Computed values

At the r²SCAN+rVV10 level, BrI₂LaNSm (C2/m) shows a ΔEf of -1.92 eV per atom.